First-principles data

r²SCAN run on TiIr5Ga4 in P4/mmm finished: plasma frequency = 2.85 eV, rms Fermi velocity = 3.19 ×10⁵ m/s, resistivity times mean free path = 21.4 ×10⁻¹⁶ Ω m², lowest plasma frequency = 1.13 eV, highest plasma frequency = 3.40 eV, resistivity times mean free path along best axis = 15.0 ×10⁻¹⁶ Ω m²
r²SCAN run on orthorhombic Al3 Pt1 Sr1 in No. 62 finished: plasma frequency = 3.54 eV, rms Fermi velocity = 5.42 ×10⁵ m/s, resistivity times mean free path = 22.8 ×10⁻¹⁶ Ω m², lowest plasma frequency = 2.71 eV, highest plasma frequency = 4.49 eV, resistivity times mean free path along best axis = 15.1 ×10⁻¹⁶ Ω m²
r²SCAN run on Ta5Ge in Cmmm finished: plasma frequency = 3.50 eV, rms Fermi velocity = 3.78 ×10⁵ m/s, resistivity times mean free path = 16.4 ×10⁻¹⁶ Ω m², lowest plasma frequency = 2.95 eV, highest plasma frequency = 4.17 eV, resistivity times mean free path along best axis = 11.9 ×10⁻¹⁶ Ω m²
r²SCAN run on hexagonal Ag2 In3 Ir1 Y3 in No. 189 finished: plasma frequency = 3.41 eV, rms Fermi velocity = 3.88 ×10⁵ m/s, resistivity times mean free path = 18.0 ×10⁻¹⁶ Ω m², lowest plasma frequency = 2.63 eV, highest plasma frequency = 4.59 eV, resistivity times mean free path along best axis = 9.55 ×10⁻¹⁶ Ω m²
r²SCAN run on tetragonal In1 Mn1 Pd1 Rh1 in No. 119 finished: plasma frequency = 3.34 eV, rms Fermi velocity = 6.51 ×10⁵ m/s, resistivity times mean free path = 29.5 ×10⁻¹⁶ Ω m², lowest plasma frequency = 3.05 eV, highest plasma frequency = 3.85 eV, resistivity times mean free path along best axis = 22.8 ×10⁻¹⁶ Ω m²
r²SCAN run on LaMnIn4 in Pmma finished: plasma frequency = 2.45 eV, rms Fermi velocity = 4.06 ×10⁵ m/s, resistivity times mean free path = 36.7 ×10⁻¹⁶ Ω m², lowest plasma frequency = 1.94 eV, highest plasma frequency = 2.74 eV, resistivity times mean free path along best axis = 29.1 ×10⁻¹⁶ Ω m²
r²SCAN run on trigonal O6 Pd1 Sb1 Sr1 in No. 149 finished: plasma frequency = 0.83 eV, rms Fermi velocity = 0.77 ×10⁵ m/s, resistivity times mean free path = 59.0 ×10⁻¹⁶ Ω m², lowest plasma frequency = 0.80 eV, highest plasma frequency = 0.88 eV, resistivity times mean free path along best axis = 54.5 ×10⁻¹⁶ Ω m²
r²SCAN run on Eu2Pt4AlSi3 in P-4m2 finished: plasma frequency = 3.28 eV, rms Fermi velocity = 3.13 ×10⁵ m/s, resistivity times mean free path = 15.9 ×10⁻¹⁶ Ω m², lowest plasma frequency = 2.16 eV, highest plasma frequency = 3.72 eV, resistivity times mean free path along best axis = 12.7 ×10⁻¹⁶ Ω m²
r²SCAN run on hexagonal Ge1 Mn1 Nb1 in No. 189 finished: plasma frequency = 2.30 eV, rms Fermi velocity = 2.31 ×10⁵ m/s, resistivity times mean free path = 24.1 ×10⁻¹⁶ Ω m², lowest plasma frequency = 2.16 eV, highest plasma frequency = 2.37 eV, resistivity times mean free path along best axis = 23.9 ×10⁻¹⁶ Ω m²
r²SCAN run on Ba3CaCu in Pm-3m finished: plasma frequency = 2.38 eV, rms Fermi velocity = 3.83 ×10⁵ m/s, resistivity times mean free path = 34.8 ×10⁻¹⁶ Ω m²
r²SCAN+rVV10 run on rhombohedral Fe1 La2 Si1 in No. 160 finished: plasma frequency = 1.35 eV, rms Fermi velocity = 1.59 ×10⁵ m/s, resistivity times mean free path = 55.9 ×10⁻¹⁶ Ω m², lowest plasma frequency = 0.79 eV, highest plasma frequency = 1.56 eV, resistivity times mean free path along best axis = 45.3 ×10⁻¹⁶ Ω m²
r²SCAN run on tetragonal Al3 Au5 in No. 123 finished: plasma frequency = 6.61 eV, rms Fermi velocity = 11.1 ×10⁵ m/s, resistivity times mean free path = 13.4 ×10⁻¹⁶ Ω m², lowest plasma frequency = 4.07 eV, highest plasma frequency = 7.57 eV, resistivity times mean free path along best axis = 10.5 ×10⁻¹⁶ Ω m²
r²SCAN run on monoclinic Co1 La2 Mg1 in No. 12 finished: plasma frequency = 2.42 eV, rms Fermi velocity = 2.88 ×10⁵ m/s, resistivity times mean free path = 26.7 ×10⁻¹⁶ Ω m², lowest plasma frequency = 2.13 eV, highest plasma frequency = 2.66 eV, resistivity times mean free path along best axis = 22.5 ×10⁻¹⁶ Ω m²
r²SCAN run on orthorhombic Ca1 Mg2 Zn1 in No. 63 finished: plasma frequency = 4.83 eV, rms Fermi velocity = 6.36 ×10⁵ m/s, resistivity times mean free path = 14.4 ×10⁻¹⁶ Ω m², lowest plasma frequency = 3.92 eV, highest plasma frequency = 5.23 eV, resistivity times mean free path along best axis = 11.9 ×10⁻¹⁶ Ω m²
r²SCAN run on rhombohedral Au4 Ca1 Sc3 in No. 166 finished: plasma frequency = 4.54 eV, rms Fermi velocity = 5.43 ×10⁵ m/s, resistivity times mean free path = 13.9 ×10⁻¹⁶ Ω m², lowest plasma frequency = 3.97 eV, highest plasma frequency = 4.81 eV, resistivity times mean free path along best axis = 12.6 ×10⁻¹⁶ Ω m²
r²SCAN run on PdAuAl in P-1 finished: plasma frequency = 5.96 eV, rms Fermi velocity = 8.80 ×10⁵ m/s, resistivity times mean free path = 12.9 ×10⁻¹⁶ Ω m², lowest plasma frequency = 5.25 eV, highest plasma frequency = 6.55 eV, resistivity times mean free path along best axis = 11.3 ×10⁻¹⁶ Ω m²
r²SCAN run on Y3C2Sb in P63/mmc finished: plasma frequency = 4.11 eV, rms Fermi velocity = 4.91 ×10⁵ m/s, resistivity times mean free path = 20.9 ×10⁻¹⁶ Ω m², lowest plasma frequency = 0.94 eV, highest plasma frequency = 4.99 eV, resistivity times mean free path along best axis = 14.9 ×10⁻¹⁶ Ω m²
r²SCAN run on Y3NiSn5 in P-62m finished: plasma frequency = 3.84 eV, rms Fermi velocity = 4.67 ×10⁵ m/s, resistivity times mean free path = 17.1 ×10⁻¹⁶ Ω m², lowest plasma frequency = 3.07 eV, highest plasma frequency = 4.17 eV, resistivity times mean free path along best axis = 14.7 ×10⁻¹⁶ Ω m²
r²SCAN run on monoclinic Cu1 Pt2 Zn6 in No. 12 finished: plasma frequency = 6.36 eV, rms Fermi velocity = 9.02 ×10⁵ m/s, resistivity times mean free path = 11.6 ×10⁻¹⁶ Ω m², lowest plasma frequency = 5.90 eV, highest plasma frequency = 6.95 eV, resistivity times mean free path along best axis = 9.88 ×10⁻¹⁶ Ω m²
r²SCAN run on tetragonal Sc5 Ti1 Zn4 in No. 123 finished: plasma frequency = 2.66 eV, rms Fermi velocity = 2.79 ×10⁵ m/s, resistivity times mean free path = 20.9 ×10⁻¹⁶ Ω m², lowest plasma frequency = 1.46 eV, highest plasma frequency = 3.09 eV, resistivity times mean free path along best axis = 15.9 ×10⁻¹⁶ Ω m²
r²SCAN run on Zr4PdPt3 in Pm finished: plasma frequency = 3.13 eV, rms Fermi velocity = 3.34 ×10⁵ m/s, resistivity times mean free path = 17.8 ×10⁻¹⁶ Ω m², lowest plasma frequency = 2.64 eV, highest plasma frequency = 3.47 eV, resistivity times mean free path along best axis = 14.7 ×10⁻¹⁶ Ω m²
r²SCAN run on tetragonal In1 Ni4 Si3 Y2 in No. 115 finished: plasma frequency = 4.56 eV, rms Fermi velocity = 4.90 ×10⁵ m/s, resistivity times mean free path = 12.0 ×10⁻¹⁶ Ω m², lowest plasma frequency = 3.61 eV, highest plasma frequency = 4.97 eV, resistivity times mean free path along best axis = 10.1 ×10⁻¹⁶ Ω m²
r²SCAN run on orthorhombic Ag5 As1 in No. 65 finished: plasma frequency = 5.56 eV, rms Fermi velocity = 8.88 ×10⁵ m/s, resistivity times mean free path = 14.7 ×10⁻¹⁶ Ω m², lowest plasma frequency = 5.14 eV, highest plasma frequency = 5.89 eV, resistivity times mean free path along best axis = 13.1 ×10⁻¹⁶ Ω m²
r²SCAN+rVV10 run on Y8SnSb5 in I-4 finished: plasma frequency = 1.63 eV, rms Fermi velocity = 2.22 ×10⁵ m/s, resistivity times mean free path = 45.4 ×10⁻¹⁶ Ω m², lowest plasma frequency = 1.62 eV, highest plasma frequency = 1.65 eV, resistivity times mean free path along best axis = 45.2 ×10⁻¹⁶ Ω m²
r²SCAN+rVV10 run on rhombohedral Ca2 Si2 Sr1 Zn2 in No. 166 finished: plasma frequency = 1.51 eV, rms Fermi velocity = 2.82 ×10⁵ m/s, resistivity times mean free path = 66.3 ×10⁻¹⁶ Ω m², lowest plasma frequency = 1.44 eV, highest plasma frequency = 1.64 eV, resistivity times mean free path along best axis = 50.9 ×10⁻¹⁶ Ω m²
r²SCAN run on tetragonal Mn4 Ta3 Ti1 in No. 123 finished: plasma frequency = 4.66 eV, rms Fermi velocity = 4.62 ×10⁵ m/s, resistivity times mean free path = 12.8 ×10⁻¹⁶ Ω m², lowest plasma frequency = 4.47 eV, highest plasma frequency = 4.75 eV, resistivity times mean free path along best axis = 12.4 ×10⁻¹⁶ Ω m²
r²SCAN run on BaCa5Zn4 in P4/mmm finished: plasma frequency = 4.27 eV, rms Fermi velocity = 5.46 ×10⁵ m/s, resistivity times mean free path = 16.1 ×10⁻¹⁶ Ω m², lowest plasma frequency = 3.16 eV, highest plasma frequency = 4.73 eV, resistivity times mean free path along best axis = 13.5 ×10⁻¹⁶ Ω m²
r²SCAN run on BaIr2Sn4 in Pnma finished: plasma frequency = 3.28 eV, rms Fermi velocity = 5.46 ×10⁵ m/s, resistivity times mean free path = 25.9 ×10⁻¹⁶ Ω m², lowest plasma frequency = 1.82 eV, highest plasma frequency = 5.01 eV, resistivity times mean free path along best axis = 11.4 ×10⁻¹⁶ Ω m²
r²SCAN run on Zr3C2 in R-3m finished: plasma frequency = 2.53 eV, rms Fermi velocity = 3.10 ×10⁵ m/s, resistivity times mean free path = 27.2 ×10⁻¹⁶ Ω m², lowest plasma frequency = 1.64 eV, highest plasma frequency = 2.87 eV, resistivity times mean free path along best axis = 22.2 ×10⁻¹⁶ Ω m²
r²SCAN run on orthorhombic Ir6 Sc1 Y5 in No. 65 finished: plasma frequency = 5.12 eV, rms Fermi velocity = 8.39 ×10⁵ m/s, resistivity times mean free path = 16.4 ×10⁻¹⁶ Ω m², lowest plasma frequency = 4.52 eV, highest plasma frequency = 6.08 eV, resistivity times mean free path along best axis = 10.9 ×10⁻¹⁶ Ω m²
r²SCAN run on tetragonal Au1 Cu1 In1 Pt1 in No. 119 finished: plasma frequency = 7.35 eV, rms Fermi velocity = 11.0 ×10⁵ m/s, resistivity times mean free path = 10.7 ×10⁻¹⁶ Ω m², lowest plasma frequency = 6.50 eV, highest plasma frequency = 8.80 eV, resistivity times mean free path along best axis = 7.65 ×10⁻¹⁶ Ω m²
r²SCAN+rVV10 run on monoclinic Br4 O3 Tc2 in No. 12 finished: plasma frequency = 2.63 eV, rms Fermi velocity = 7.35 ×10⁵ m/s, resistivity times mean free path = 52.2 ×10⁻¹⁶ Ω m², lowest plasma frequency = 0.05 eV, highest plasma frequency = 4.55 eV, resistivity times mean free path along best axis = 17.4 ×10⁻¹⁶ Ω m²